Computed values

monoclinic Ga₄TeSeS₂ [Cm] was studied in DFT (LDA), where its unit cell volume equals 382.4 Å³ and its number of formula units Z equals 2.
Within r2SCAN+rVV10, monoclinic KPaCl$_{6}$ [C2/m] is found to have a unit cell volume of 494.7 Å³ and a number of formula units Z of 2.
HgCd3Cl8 [R-3m] was studied in r2SCAN+rVV10, where its unit cell volume (hexagonal axes) equals 895.0 Å³ and its number of formula units Z equals 3.
Within DFT-PBE, tetragonal Li$_{2}$EuSiS$_{4}$ [I-42m] is found to have a unit cell volume of 323.4 Å³ and a number of atoms in the cell of 16.
monoclinic Cd$_{2}$Zn$_{2}$TeSe$_{3}$ [C2] was studied in hybrid DFT (HSE06), where its unit cell volume (16 atoms) equals 437.6 Å³.
monoclinic Co$_{16}$Al$_{14}$SiB [Cm] was studied in DFT (r2SCAN), where its unit cell volume equals 708.5 Å³ and its number of formula units Z equals 2.
Within r2SCAN+rVV10, RuB4 [Pnnm] is found to have a unit cell volume of 81.70 Å³ and a number of formula units Z of 2.
Within B3LYP, Ti$_{2}$SnC MAX phase is found to have a unit cell volume of 121.9 Å³ and a number of formula units Z of 2.
Within PBE+D3(BJ), trigonal ReVS₂Se₂ [P3m1] is found to have a unit cell volume (6 atoms) of 104.6 Å³.
Within r2SCAN+rVV10, B1 CsF is found to have a unit cell volume (Z = 4) of 210.6 Å³ and a volume per atom of 26.32 Å³.
tetragonal Ag$_{2}$CdSiTe$_{4}$ [I-42m] was studied in PET-OMat-S (machine-learned potential), where its unit cell volume equals 518.7 Å³, its number of atoms in the cell equals 16 and its volume per atom equals 32.42 Å³.
In2CS [P3m1] was studied in r2SCAN+D3(BJ), where its unit cell volume equals 82.70 Å³, its number of atoms in the cell equals 4 and its volume per atom equals 20.67 Å³.
Be3Mn4Si3O12S [P-43n] was studied in vdW-DF-cx, where its unit cell volume (Z = 2) equals 562.1 Å³.
tetragonal TaVSi$_{2}$As$_{2}$ [P4mm] was studied in DFT (LDA), where its unit cell volume (6 atoms) equals 87.62 Å³.
trigonal HfTi$_{2}$O$_{6}$ [P-3m1] was studied in MACE-MPA-0 (machine-learned potential), where its unit cell volume equals 89.09 Å³ and its number of formula units Z equals 1.
tetragonal PbSeS [P4/mbm] was studied in HISS+SOC, where its unit cell volume equals 301.1 Å³ and its number of atoms in the cell equals 12.